- Zn4Hg4SeSTe6 in Cm: DFT-r2SCAN unit-cell volume 963.1 Å³, number of atoms in the cell 32
- K2ZnH4 in Fddd: r²SCAN+rVV10 unit-cell volume 962.6 Å³, number of formula units Z 8
- TlSe-type InGaTe2: DFT-PBEsol unit-cell volume 455.9 Å³, number of formula units Z 4
- hexagonal Mg3BN3: DFT-PBEsol unit-cell volume 173.6 Å³, number of atoms in the cell 14